First-principles data

r2SCAN+U gives Bi2FeAlO6 (space group R3, rhombohedral) a Bi 6s orbital occupancy per atom of 1.8, a mean energy of the filled bismuth 6s states measured from the valence band edge of -8.27 eV, a Bi 6p orbital occupancy per atom of 1.3, a mean energy of the filled bismuth 6p states measured from the valence band edge of -3.60 eV, a Fe 3d orbital occupancy per atom of 5.7 and a mean energy of the filled iron 3d states measured from the valence band edge of -5.73 eV.
r2SCAN+rVV10 with HSE06 band edges gives a S(O) center in C2H10N2O6P2Zn2 (space group P2_1/c, monoclinic) (4e site (0.01, 0.67, 0.5), in equilibrium with the decomposition products of the host) an E_form (EF at midgap) of 2.92 eV.
PET-OMat-S (machine-learned potential) gives Cu5Fe (space group Cmmm) (remark: without LO-TO splitting) a highest Γ-point phonon frequency of 256 1/cm.
r²SCAN predicts that Mn3Al5 (space group Cmmm, orthorhombic) ((001)-plane biaxial strain: +1.5%, cell clamped out of plane) has a magnetization M of 0.0 μB/atom.
r2SCAN + SOC predicts that Bi2Sn4Se7 (space group C2/m) (remark: The undoped crystal's own electrons and holes change the coefficient by 10 μV/K or more up to 10²⁰ per cm³ at 300 K, up to 10²⁰ at 600 K and up to 10²¹ at 900 K, and the second set's often at heavier doping and lower temperature too. Those values, of which some even have their sign reversed, hang on the overlap, and on giving electrons and holes the same relaxation time. r2SCAN can close a real gap. HSE06 gives these bands no gap) has an intrinsic Seebeck coefficient along the direction of highest electrical conductivity at 300 K of -70 uV/K, an intrinsic Seebeck coefficient along the direction of highest electrical conductivity at 600 K of -51 uV/K, an intrinsic Seebeck coefficient along the direction of highest electrical conductivity at 900 K of -39 uV/K, an undoped Seebeck coefficient along the second-best conducting direction at 300 K of -74 uV/K, an undoped Seebeck coefficient along the second-best conducting direction at 600 K of -88 uV/K and an undoped Seebeck coefficient along the second-best conducting direction at 900 K of -95 uV/K.
r²SCAN predicts that Zr2CN (space group R-3m, rhombohedral) has an elastic stiffness constant C11 of 488 GPa, an elastic stiffness constant C12 of 122 GPa, an elastic stiffness constant C13 of 136 GPa, an elastic stiffness constant C33 of 464 GPa, an elastic stiffness constant C44 of 186 GPa and an elastic stiffness constant C14 of 11.9 GPa.
r²SCAN predicts that Bi3Ir on amorphous HfO2 (remark: a learned potential made the glass; this method failed a lab check: effective work function on HfO₂) has an effective metal work function of 4.35 eV.
r²SCAN gives YSc2Ga9 (space group P4/mmm, tetragonal) a Drude plasma frequency of 6.32 eV, a root-mean-square Fermi velocity of 8.01 ×10⁵ m/s, a ρ0λ product of 10.9 ×10⁻¹⁶ Ω m², a plasma frequency along the direction where it is lowest of 6.29 eV, a max. plasma freq. of 6.38 eV and a figure of merit ρλ along the optimal transport axis of 10.9 ×10⁻¹⁶ Ω m².
r2SCAN + SOC predicts that holes in nadorite (PbSbO2Cl) has a 600 K Seebeck coefficient when doped to 1e+18 carriers per cubic centimeter of 686 uV/K, a 600 K Seebeck coefficient when doped to 1e+19 carriers per cubic centimeter of 488 uV/K, a 600 K Seebeck coefficient when doped to 1e+20 carriers per cubic centimeter of 291 uV/K and a 600 K Seebeck coefficient when doped to 1e+21 carriers per cubic centimeter of 116 uV/K.
HSE gives an O(i) center in ZnSeO3 (space group Pnma, orthorhombic) (remark: further charges may be stable) a charge-state transition level (0/2-) referenced to the VBM of 2.97 eV and a charge-state transition level (0/2-) under the CBM of 2.20 eV.
r²SCAN predicts that CrRh6Al (space group P4/mmm, tetragonal) has a magnetization M of 0.0 μB/atom.
r²SCAN predicts that LaY2Mg3Pt3 (space group Amm2, orthorhombic) has a Drude plasma frequency of 3.02 eV, a root-mean-square Fermi velocity of 3.32 ×10⁵ m/s, a ρ0λ product of 19.7 ×10⁻¹⁶ Ω m², a plasma frequency along the direction where it is lowest of 2.37 eV, a max. plasma freq. of 3.91 eV and a figure of merit ρλ along the optimal transport axis of 11.7 ×10⁻¹⁶ Ω m².
r²SCAN predicts that Ti2FePtSb2 (space group I-42d, tetragonal) (remark: without LO-TO splitting) has a highest Γ-point phonon frequency of 289 1/cm.
HSE gives Ni2Se3 (space group R-3, rhombohedral) a calculated electronic band gap of 0.0 eV.
r²SCAN gives NbPtGa (space group P6_3/mmc, hexagonal) a Nb 4d orbital occupancy per atom of 4.2, an occupied Nb 4d band centre relative to EF of -2.81 eV, a Pt 5d orbital occupancy per atom of 8.8, an occupied Pt 5d band centre relative to EF of -4.26 eV, a Ga 4s orbital occupancy per atom of 1.1 and an occupied Ga 4s band centre relative to EF of -7.70 eV.
r2SCAN shifted to the HSE06 gap predicts that TlCuHfSe3 (space group Cmcm) has a n (E ∥ a, λ = 589 nm) of 3.42, a refractive index for 589 nm light polarised parallel to the b-axis of 3.26 and a n (E ∥ c, λ = 589 nm) of 3.83.